Calculated properties

Task: estimate the r²SCAN result for VMo2Al [Ama2].
Answer: enthalpy of formation -0.27 eV atom⁻¹